Calculated properties

HfNbPt2S8 in C2/m by r2SCAN+rVV10 => formation energy per atom -1.02 eV atom⁻¹
K2Na2CeS4 in C2/m by r2SCAN+rVV10 => formation energy per atom -1.60 eV atom⁻¹
AlSb1−xAsx (x = 0.636) in F-43m, disordered solid solution by r2SCAN+rVV10 => formation energy per atom -0.45 eV atom⁻¹
AcO6Rh2 in P-31m by r²SCAN => formation energy per atom -1.66 eV atom⁻¹
As2Ba2OPb2 in I4/mmm by MACE-MPA-0 (machine-learned potential) => formation energy per atom -0.95 eV atom⁻¹
BiHg2Rb2 in Immm by r2SCAN+rVV10 => formation energy per atom -0.37 eV atom⁻¹
KNa2SbBr6 in R3 by r2SCAN+rVV10 => formation energy per atom -1.36 eV atom⁻¹
CrS6ScY2 in P2_1/c by r²SCAN => formation energy per atom -2.00 eV atom⁻¹
As3P2SbScY5 in Cm by PET-OMat-S (machine-learned potential) => formation energy per atom -1.45 eV atom⁻¹
Cr2MnSe6Tl2 in C2/m by r²SCAN => formation energy per atom -0.72 eV atom⁻¹
Fe2Ge2NSr2 in C2/m by r²SCAN => formation energy per atom -0.54 eV atom⁻¹
AlBiLaO6Ru in R3 by TPSS (remark: doubtful: it includes the strain energy of another functional's geometry) => formation energy per atom -2.17 eV atom⁻¹
Co3MoNb4 in P4/mmm by PET-OMat-S (machine-learned potential) => formation energy per atom -0.03 eV atom⁻¹
LaPb in Pm-3m by BEEF-vdW => formation energy per atom -0.49 eV atom⁻¹
CoFe2 in P4/mmm by r²SCAN => formation energy per atom -0.17 eV atom⁻¹
Au2Pt3Sr in P6/mmm by r²SCAN => formation energy per atom -0.56 eV atom⁻¹
NixCo1−xAl (x = 0.733) in Pm-3m, disordered solid solution by r²SCAN => formation energy per atom -0.63 eV atom⁻¹
Cd5SeTe4 in I-4m2 by vdW-DF2 => formation energy per atom -0.45 eV atom⁻¹
Ag2La in P6/mmm by r²SCAN => formation energy per atom -0.29 eV atom⁻¹
LaMn12 in I4/mmm by GGA-PBEsol (remark: doubtful) => formation energy per atom 0.05 eV atom⁻¹
O8P2Tl2Zr in P-3 by r²SCAN => formation energy per atom -2.47 eV atom⁻¹
Cl6Cs2HTl in I4mm by r2SCAN+rVV10 => formation energy per atom -1.51 eV atom⁻¹
beta-NaFeO2-type zinc germanium dinitride by HSE => formation energy per atom -0.26 eV atom⁻¹
AlAuSr in P2_13 by r²SCAN => formation energy per atom -0.68 eV atom⁻¹
Ba12Bi5Pt2 in C2/m by r2SCAN+rVV10 => formation energy per atom -0.92 eV atom⁻¹
Cl8HgV4 in C2/m by r2SCAN+U => formation energy per atom -1.45 eV atom⁻¹
BaV(PO4)2 in P-1 by r2SCAN+U => formation energy per atom -2.80 eV atom⁻¹
Cu2S3Te in Cc by r2SCAN+rVV10 => formation energy per atom -0.14 eV atom⁻¹
GaSc2Y in Cmcm by r²SCAN => formation energy per atom -0.37 eV atom⁻¹
Cr2Te6V in C2/m by r2SCAN+rVV10 => formation energy per atom -0.39 eV atom⁻¹
SbSc5Te4 in R-3m by r2SCAN+rVV10 => formation energy per atom -1.33 eV atom⁻¹
CeTiO3Br in C2/m by r2SCAN+U => formation energy per atom -3.29 eV atom⁻¹